[r²SCAN+D3(BJ)] AgYTe2 in R3m: cell volume V (hexagonal axes, 12 atoms) = 424.4 Å³
[r²SCAN+rVV10] Sr2MgIn3 in Fmmm: cell volume V = 1425 Å³, number of atoms in the cell = 48
[DFT-PBE] AlSc2N3 in Immm: cell volume V (Z = 2) = 127.3 Å³, volume per atom = 10.60 Å³
[MACE-MPA-0 (machine-learned potential)] Mn14CrCo in P4/mmm: cell volume V (16 atoms) = 180.1 Å³
[DFT-PBEsol] LiSbWO6 in Imma: cell volume V (Z = 4) = 534.3 Å³
[PBEsol+U+D3(BJ)-ATM] CaPr2S3 in P-3m1: cell volume V (Z = 1) = 141.6 Å³, volume per atom = 23.59 Å³
[DFT-r2SCAN] K3Mn2O8 in R-3m: cell volume V (hexagonal axes) = 599.4 Å³, number of formula units Z = 3
[HSEsol] PbGe4C in P3m1: cell volume V (Z = 1) = 118.2 Å³